First-principles data

| crystal | space group | functional | volume [Å³/atom] |
|---|---|---|---|
| La2AgAlSe5 | Cmc21 | r²SCAN+rVV10 | 24.6 |
| AmCrSrRaO6 | C2/c | r²SCAN+U | 14.0 |